Calculated properties

r2SCAN gives ZnSrB₂O₅ [C2] (for T = 600 K) a κ_L along a in a single 100 nm grain of 1.9 W m-1 K-1, a b-axis κ_ph within one 100 nm crystallite of 1.4 W m-1 K-1 and an intragranular κ_lat along the c axis (grain size 100 nm) of 1.1 W m-1 K-1.